First-principles data

r2SCAN+rVV10 run on LiBaSbSe₃ (Pbam) finished: Vzz(Li) = 0.07 ×10²¹ V/m², quadrupole asymmetry parameter for lithium = 0.96, magnitude of the Li quadrupole coupling constant = 0.067 MHz, frequency of the uppermost Li NQR line = 0.039 MHz
DFT-r2SCAN run on Ti2Ni3CuAl2 (P3m1) finished: Vzz(Cu) = -2.28 ×10²¹ V/m², quadrupole asymmetry parameter for copper = 0.00, magnitude of the Cu quadrupole coupling constant = 12.2 MHz, frequency of the uppermost Cu NQR line = 6.08 MHz
DFT-r2SCAN run on Zr₃IrZn₂ intermetallic (P3̄m1) finished: Vzz(Zn) = 0.31 ×10²¹ V/m², quadrupole asymmetry parameter for zinc = 0.00, magnitude of the Zn quadrupole coupling constant = 0.917 MHz, frequency of the uppermost Zn NQR line = 0.275 MHz
DFT-r2SCAN run on BaRhGa intermetallic (P2₁3) finished: Vzz(Ga) = 10.8 ×10²¹ V/m², quadrupole asymmetry parameter for gallium = 0.00, magnitude of the Ga quadrupole coupling constant = 44.5 MHz, frequency of the uppermost Ga NQR line = 22.3 MHz
DFT-r2SCAN run on yttrium scandium germanide Y₃Sc₂Ge₃ (P6₃/mcm) finished: Vzz(Y) = -3.98 ×10²¹ V/m², quadrupole asymmetry parameter for yttrium = 0.70, Vzz(Sc) = -0.53 ×10²¹ V/m², quadrupole asymmetry parameter for scandium = 0.00, magnitude of the Sc quadrupole coupling constant = 2.81 MHz, frequency of the uppermost Sc NQR line = 0.602 MHz
DFT-r2SCAN run on GdNiZn intermetallic (P6̄2m) finished: Vzz(Gd) = 4.36 ×10²¹ V/m², quadrupole asymmetry parameter for gadolinium = 0.10, magnitude of the Gd quadrupole coupling constant = 134 MHz, frequency of the uppermost Gd NQR line = 67.1 MHz, Vzz(Zn) = 1.74 ×10²¹ V/m², quadrupole asymmetry parameter for zinc = 0.92
r2SCAN+rVV10 run on In₂Bi intermetallic (P6₃/mmc) finished: Vzz(Bi) = -16.3 ×10²¹ V/m², quadrupole asymmetry parameter for bismuth = 0.00, magnitude of the Bi quadrupole coupling constant = 166 MHz, frequency of the uppermost Bi NQR line = 27.6 MHz
r2SCAN+U run on NaMoH₂F₈ (Cccm) finished: Vzz(Na) = -0.35 ×10²¹ V/m², quadrupole asymmetry parameter for sodium = 0.87, magnitude of the Na quadrupole coupling constant = 0.873 MHz, frequency of the uppermost Na NQR line = 0.488 MHz, Vzz(Mo) = 14.7 ×10²¹ V/m², quadrupole asymmetry parameter for molybdenum = 0.69
DFT-r2SCAN run on VWIr₂ intermetallic (Cmmm) finished: Vzz(V) = -2.03 ×10²¹ V/m², quadrupole asymmetry parameter for vanadium = 0.68, magnitude of the V quadrupole coupling constant = 2.55 MHz, frequency of the uppermost V NQR line = 0.520 MHz, Vzz(W) = -6.79 ×10²¹ V/m²
r2SCAN+rVV10 run on silver cadmium gallium telluride AgCd₂GaTe₄ (I4̄2m) finished: Vzz(Ag) = 3.57 ×10²¹ V/m², quadrupole asymmetry parameter for silver = 0.00, Vzz(Cd) = -0.69 ×10²¹ V/m², quadrupole asymmetry parameter for cadmium = 0.00, Vzz(Ga) = 0.164 ×10²¹ V/m², quadrupole asymmetry parameter for gallium = 0.00
r2SCAN+rVV10 run on indium zirconium selenide InZr₄Se₈ (R3̄m) finished: Vzz(In) = -2.35 ×10²¹ V/m², quadrupole asymmetry parameter for indium = 0.00, magnitude of the In quadrupole coupling constant = 43.9 MHz, frequency of the uppermost In NQR line = 7.32 MHz
DFT-r2SCAN run on TiV₄W₃ intermetallic (P4/mmm) finished: Vzz(Ti) = 0.15 ×10²¹ V/m², quadrupole asymmetry parameter for titanium = 0.00, magnitude of the Ti quadrupole coupling constant = 0.924 MHz, frequency of the uppermost Ti NQR line = 0.198 MHz, Vzz(V) = -1.74 ×10²¹ V/m², quadrupole asymmetry parameter for vanadium = 0.98
r2SCAN+U run on Co₂Fe₃Sb(PO₄)₆ (P1) finished: Vzz(Sb) = 0.20 ×10²¹ V/m², quadrupole asymmetry parameter for antimony = 0.60, magnitude of the Sb quadrupole coupling constant = 2.68 MHz, frequency of the uppermost Sb NQR line = 0.757 MHz
r2SCAN+rVV10 run on sodium tin phosphide NaSn₃P₃ (Pmc2₁) finished: Vzz(Na) = -0.33 ×10²¹ V/m², quadrupole asymmetry parameter for sodium = 0.32, magnitude of the Na quadrupole coupling constant = 0.835 MHz, frequency of the uppermost Na NQR line = 0.425 MHz
DFT-r2SCAN run on strontium aluminum germanide Sr₃Al₂Ge₂ (C2/m) finished: Vzz(Al) = 0.90 ×10²¹ V/m², quadrupole asymmetry parameter for aluminum = 0.76, magnitude of the Al quadrupole coupling constant = 3.18 MHz, frequency of the uppermost Al NQR line = 0.876 MHz, Vzz(Ge) = 12.5 ×10²¹ V/m², quadrupole asymmetry parameter for germanium = 0.15
DFT-r2SCAN run on Hf₄SnC₂Te (P6̄m2) finished: Vzz(Sn) = -29.2 ×10²¹ V/m², quadrupole asymmetry parameter for tin = 0.00, Vzz(C) = 0.10 ×10²¹ V/m², quadrupole asymmetry parameter for carbon = 0.00, Vzz(Te) = 16.4 ×10²¹ V/m², quadrupole asymmetry parameter for tellurium = 0.00